| Crystal | Space group | Method | Colour CIELAB (L*) | Colour CIELAB (a*) | Colour CIELAB (b*) | Colour CIELAB (C*) |
|---|---|---|---|---|---|---|
| Hf3Ni2PdAl3 | P-62m | r²SCAN | 81 | 0.00 | 1 | 1 |
| Sc4PdGa3 | Pmm2 | r²SCAN | 75 | 3 | 6 | 7 |
| LaYPd4Sn2 | P-6m2 | r²SCAN | 63 | 13 | -4 | 14 |
| Ba3Pd4Cu4 | I-43m | r²SCAN | 78 | 4 | 4 | 6 |
| YMnCo | Imma | r²SCAN | 79 | 1 | 1 | 2 |
| Ca2TiIr4Ge3 | P-4m2 | r²SCAN | 73 | 8 | -1 | 8 |
| La2Ni4SbAs3 | P-4m2 | r²SCAN | 74 | -3 | 5 | 6 |
| ZrTa3C4 | I4/mmm | r²SCAN | 70 | 14 | 21 | 25 |
| LaCuZnGe2 | I-4m2 | r²SCAN | 77 | 0.00 | -2 | 2 |
| Ca2Pd | I4/mcm | r²SCAN | 84 | 1 | 22 | 22 |
| Eu3Rh8B6 | Fmmm | r²SCAN | 75 | 1 | 3 | 3 |
| Hf3TiIr12 | P4/mmm | r²SCAN | 77 | 0.00 | -6 | 6 |